Computed values

According to r2SCAN meta-GGA, tetragonal Al2PtRh (space group P4/mmm) has a unit cell volume of 55.29 Å³ and a number of formula units Z of 1.

According to DFT-LDA, tetragonal Ru2PdSi3 (space group P4mm) has a unit cell volume (12 atoms) of 157.7 Å³.

According to Stillinger-Weber (force field), monoclinic HgZn4S4Te (space group Cm) has a unit cell volume (20 atoms) of 447.8 Å³ and a volume per atom of 22.39 Å³.

According to PBEsol+D3(BJ), tetragonal CuCaTeF (space group P4/nmm) has a unit cell volume (8 atoms) of 139.4 Å³ and a volume per atom of 17.43 Å³.

According to DFT (PBE), CoPtNi2 (space group C2/m) has a unit cell volume of 98.17 Å³ and a number of atoms in the cell of 8.

According to r2SCAN meta-GGA, monoclinic Ca2BaF6 (space group C2/c) has a unit cell volume (Z = 4) of 556.2 Å³.

At the r2SCAN+rVV10 level, trigonal NbInTe3 (space group P3) shows a unit cell volume (Z = 12) of 1876 Å³.

According to r2SCAN meta-GGA, tetragonal Al2GaInSb4 (space group I-42m) has a unit cell volume (16 atoms) of 489.4 Å³ and a volume per atom of 30.59 Å³.

At the r2SCAN meta-GGA level, monoclinic Rh8RuOs (space group P2/m) shows a unit cell volume of 137.3 Å³ and a number of formula units Z of 1.

At the r2SCAN meta-GGA level, cubic InZnCu4 (space group F-43m) shows a unit cell volume of 327.6 Å³ and a number of formula units Z of 4.

According to MACE-MPA-0 (machine-learned potential), tetragonal Co3V2 (space group I4/mmm) has a unit cell volume (Z = 2) of 114.4 Å³ and a volume per atom of 11.44 Å³.

According to r2SCAN+SOC, rhombohedral Ga4Cu2Sc (space group R-3m) has a unit cell volume (hexagonal axes) of 330.5 Å³, a number of formula units Z of 3 and a volume per atom of 15.74 Å³.

At the BEEF-vdW level, tetragonal LaSb (space group P4/mmm) shows a unit cell volume (2 atoms) of 63.08 Å³.

According to r2SCAN+SOC, HgRhSi2 (space group P4/nmm) has a unit cell volume of 130.6 Å³ and a number of formula units Z of 2.

According to DFT (PBEsol), Hf2ZrVO8 (space group Cmmm) has a unit cell volume of 282.5 Å³ and a number of formula units Z of 2.

At the DFT (PBEsol) level, orthorhombic Sc2AsPO8 (space group Amm2) shows a unit cell volume of 294.3 Å³, a number of atoms in the cell of 24 and a volume per atom of 12.26 Å³.

At the PBEsol+D3(BJ) level, orthorhombic PbSr2O4 (space group Cmce) shows a unit cell volume (Z = 4) of 443.5 Å³.

According to DFT (PBEsol), tetragonal RuHf2Zr (space group P4mm) has a unit cell volume (4 atoms) of 76.36 Å³.

According to r2SCANh, hexagonal Al7In8CuO24 (space group P-6m2) has a unit cell volume of 432.8 Å³ and a number of formula units Z of 1.

According to r2SCAN meta-GGA, monoclinic Zn2Sr3Ge4 (space group C2/m) has a unit cell volume of 441.5 Å³ and a number of atoms in the cell of 18.

At the r2SCAN+rVV10 level, Li2MgSnBr6 (space group R3) shows a unit cell volume (hexagonal axes) of 785.4 Å³ and a number of atoms in the cell of 30.

According to BLYP, trigonal Ga2TaTi3C2 (space group P3m1) has a unit cell volume (Z = 1) of 116.2 Å³.

At the r2SCAN+rVV10 level, orthorhombic NpAuNaSe3 (space group Cmcm) shows a unit cell volume (Z = 4) of 590.2 Å³ and a volume per atom of 24.59 Å³.

According to WC, cubic ZnLa (space group Pm-3m) has a unit cell volume of 50.05 Å³ and a number of atoms in the cell of 2.

At the r2SCAN+rVV10 level, cubic Cd7HgTe8 (space group F-43m) shows a unit cell volume of 2216 Å³ and a number of formula units Z of 4.

According to HSE06 hybrid DFT, orthorhombic PtGeS (space group Pca21) has a unit cell volume (Z = 4) of 202.7 Å³.

At the DFT (PBE) level, tetragonal AlIn2Sb3 (space group I-4m2) shows a unit cell volume of 411.3 Å³, a number of formula units Z of 2 and a volume per atom of 34.27 Å³.

According to MACE-MPA-0 (machine-learned potential), tetragonal CsSbNb2O7 (space group P4/mmm) has a unit cell volume (Z = 1) of 178.4 Å³.

According to PET-MAD-S 1.6 (machine-learned potential), tetragonal Mo5Ti3 (space group P4mm) has a unit cell volume (8 atoms) of 129.0 Å³.

At the r2SCAN meta-GGA level, trigonal ZrSiC2 (space group P3m1) shows a unit cell volume of 267.7 Å³ and a number of atoms in the cell of 20.

At the PET-OMat-S (machine-learned potential) level, tetragonal SnNi2La2 (space group P4/mbm) shows a unit cell volume of 225.2 Å³, a number of atoms in the cell of 10 and a volume per atom of 22.52 Å³.

At the PET-OMAD-S (machine-learned potential) level, monoclinic SiGe (space group Cc) shows a unit cell volume of 679.2 Å³ and a number of formula units Z of 16.